r2SCAN meta-GGA gives La6C2NS3 (C2/m) an elastic constant (C44) of 63.7 GPa, an elastic constant (C55) of 63.4 GPa, an elastic constant (C66) of 46.1 GPa, an elastic constant (C15) of -13.6 GPa, an elastic constant (C25) of 13.8 GPa and an elastic constant (C35) of 0.2 GPa.
PET-OMAD-S (machine-learned potential) predicts that ordered Mg₀.₂Hg₀.₈S₀.₂Se₀.₈ (R3m, #160) has a shear modulus (Hill average) of 13.10 GPa, a Young's modulus (Hill average) of 36.15 GPa, an elastic constant C11 of 73.53 GPa, an elastic constant C12 of 41.53 GPa, an elastic constant C13 of 36.16 GPa and an elastic constant C33 of 75.97 GPa.
r2SCAN meta-GGA gives O₄Sr₂Ti (P2₁/c, #14) a rms displacement at 298 K (O, a) of 0.106 Å, a rms displacement at 298 K (O, b) of 0.104 Å and a rms displacement at 298 K (O, c) of 0.110 Å.
r2SCAN meta-GGA predicts that L21 Co₂GeSc has a mean Bader charge (Sc) of 1.42 e, a mean Bader charge (Co) of -0.46 e and a mean Bader charge (Ge) of -0.50 e.